Calculated properties

r²SCAN+U predicts that Pb2CdNpO6 (space group P21/c) has an energy above hull of 7 meV/atom and a density of 9.35 g/cm³.

r²SCAN+rVV10 predicts that Rb4OBr2 (space group I4/mmm, #139) has a bulk over shear modulus of 2.36, a longitudinal sound speed of 2.79 km/s, a transverse sound speed of 1.45 km/s, a mean sound speed of 1.62 km/s, a Debye temperature of 147 K and a minimum lattice thermal conductivity of 0.29 W/(m K).

HSE06+SOC gives hole transport in Al3LuC3 (space group P63/mmc, #194) a Seebeck coefficient at 900 K (doping 1e+18 per cm³) of 159 μV/K, a Seebeck coefficient at 900 K (doping 1e+19 per cm³) of 349 μV/K, a Seebeck coefficient at 900 K (doping 1e+20 per cm³) of 178 μV/K and a Seebeck coefficient at 900 K (doping 1e+21 per cm³) of 80 μV/K.

r²SCAN+rVV10 gives NpGa2F6 (space group P-3m1, #164) a distance to the next valence band of its spin of 0.07 eV.